{"formula": "hexagonal Fe3Sn", "xc": "r2SCAN meta-GGA", "enthalpy of formation [eV/atom]": 0.06}
{"formula": "V6IrNi", "sg": "Pm-3", "xc": "SCAN", "enthalpy of formation [eV/atom]": -0.43}
{"formula": "Pd1 Pt1", "sg": "I41/amd", "xc": "r2SCAN meta-GGA", "enthalpy of formation [eV/atom]": -0.03}
{"formula": "Ac2 O1 Te2", "sg": "Ibam", "xc": "r²SCAN+rVV10", "enthalpy of formation [eV/atom]": -2.60}
{"formula": "Hf1 O2", "sg": "P42/nmc", "xc": "r2SCAN meta-GGA", "enthalpy of formation [eV/atom]": -3.75, "expt.": "Hf1 O2 (phase not stated): formation enthalpy -1113.7 kJ/mol, or -3.8476 eV/atom"}
{"formula": "In1 La2 Mg1", "sg": "Pmmm", "xc": "r2SCAN meta-GGA", "enthalpy of formation [eV/atom]": -0.39}
{"formula": "Mg2 S8 V1 Y3", "sg": "R-3m", "xc": "r2SCAN meta-GGA", "enthalpy of formation [eV/atom]": -1.93}
{"formula": "Au2 Sb1 V1", "sg": "I4/mmm", "xc": "r²SCAN+rVV10", "enthalpy of formation [eV/atom]": 0.06}
{"formula": "Na1 Sb1", "sg": "P21/c", "xc": "HSE06 hybrid DFT", "enthalpy of formation [eV/atom]": -0.40, "expt.": "formation enthalpy -15.8 kcal/mol (monoclinic, 298 K)"}
{"formula": "Bi1 Sc4 Te3", "sg": "I4/mmm", "xc": "DFT (PBEsol)", "enthalpy of formation [eV/atom]": -1.06}
{"formula": "Al1 O1 Sc3", "sg": "Pm-3m", "xc": "RPA@r²SCAN", "enthalpy of formation [eV/atom]": -1.50}
{"formula": "CePtBi", "sg": "F-43m", "xc": "r²SCAN+rVV10", "enthalpy of formation [eV/atom]": -1.08}